Computed values

ZnSTe (Te content 6.25%)/Ge heterojunction, coherently strained to (110)-oriented AlAs0.25P0.75 | HSE06+SOC | hole barrier from the first layer into the second: -1.918 eV | computed first layer's gap: 2.658 eV | computed second layer's gap: 0.493 eV
AlGaN (Al content 81.25%)/GaN heterojunction, coherently strained to (0001)-oriented GaN | HSE06+SOC (remark: this method failed a lab check: barrier for holes) | hole barrier from the first layer into the second: -0.427 eV
In0.125Al0.625Ga0.25As0.0625P0.4375Sb0.5/InAlAs (In content 50%) heterojunction, coherently strained to (001)-oriented InP | HSE06+SOC | hole barrier from the first layer into the second: 0.259 eV | computed first layer's gap: 1.450 eV | computed second layer's gap: 1.429 eV
In0.125Al0.3125Ga0.5625As/ZnSeTe (Te content 12.5%) heterojunction, coherently strained to (110)-oriented In0.125Ga0.875As | HSE06+SOC | hole barrier from the first layer into the second: 0.615 eV | computed first layer's gap: 1.53 eV | computed second layer's gap: 2.06 eV
β-Al0.75In0.5Ga0.75O3/β-Ga2O3 heterojunction, coherently strained to (−201)-oriented β-Ga2O3 | a dielectric-dependent hybrid+SOC (remark: this method failed a lab check: barrier for holes) | hole barrier from the first layer into the second: 0.261 eV
β-Al0.5In0.25Ga1.25O3/β-(Al0.125Ga0.875)2O3 heterojunction, coherently strained to (−201)-oriented β-Al0.5In0.25Ga1.25O3 | a dielectric-dependent hybrid+SOC (remark: this method failed a lab check: barrier for holes) | hole barrier from the first layer into the second: 0.136 eV
ZnCdS (Zn content 37.5%)/SiGe (Ge content 93.75%) heterojunction, coherently strained to (110)-oriented Ge | HSE06+SOC | hole barrier from the first layer into the second: -1.956 eV | computed first layer's gap: 2.442 eV | computed second layer's gap: 0.740 eV
KTaO3/KNbO3 heterojunction, coherently strained to (001)-oriented KNbO3 | a dielectric-dependent hybrid+SOC | hole barrier from the first layer into the second: -0.205 eV | computed first layer's gap: 3.755 eV | computed second layer's gap: 2.889 eV
KNbO3/KTa0.75Sb0.25O3 heterojunction, coherently strained to (001)-oriented PrScO3 | a dielectric-dependent hybrid+SOC | hole barrier from the first layer into the second: 0.351 eV | computed first layer's gap: 2.821 eV | computed second layer's gap: 3.997 eV
InAlP (In content 68.75%)/MgS heterojunction, coherently strained to (110)-oriented Ge | HSE06+SOC | hole barrier from the first layer into the second: 2.16 eV | computed first layer's gap: 2.00 eV | computed second layer's gap: 4.53 eV
Zn0.125Cd0.875Se0.875Te0.125/In0.1875Al0.8125P0.0625Sb0.9375 heterojunction, coherently strained to (110)-oriented GaSb | HSE06+SOC | hole barrier from the first layer into the second: -1.064 eV | computed first layer's gap: 1.289 eV | computed second layer's gap: 1.274 eV
β-AlGaO3/β-Al1.25In0.25Ga0.5O3 heterojunction, coherently strained to (010)-oriented β-Ga2O3 | a dielectric-dependent hybrid+SOC (remark: this method failed a lab check: barrier for holes) | hole barrier from the first layer into the second: 0.118 eV
Sr0.5Pb0.5SnO3/CaZrO3 heterojunction, coherently strained to (001)-oriented Sr0.5Pb0.5SnO3 | a dielectric-dependent hybrid+SOC | hole barrier from the first layer into the second: 0.876 eV | computed first layer's gap: 3.290 eV | computed second layer's gap: 6.081 eV
Ge/Hg0.375Zn0.625S on GaAs(110) | HSE06+SOC | hole barrier from the first layer into the second: 1.522 eV | computed first layer's gap: 0.711 eV | computed second layer's gap: 1.797 eV
AlGaN (Al content 6.25%)/InGaN (In content 25%) heterojunction, coherently strained to (0001)-oriented ZnO | HSE06+SOC (remark: this method failed a lab check: barrier for holes) | hole barrier from the first layer into the second: -0.212 eV
GeSn (Sn content 3.125%)/AlGaAs (Al content 31.25%) heterojunction, coherently strained to (110)-oriented Ge | HSE06+SOC | hole barrier from the first layer into the second: 0.860 eV | computed first layer's gap: 0.579 eV | computed second layer's gap: 1.719 eV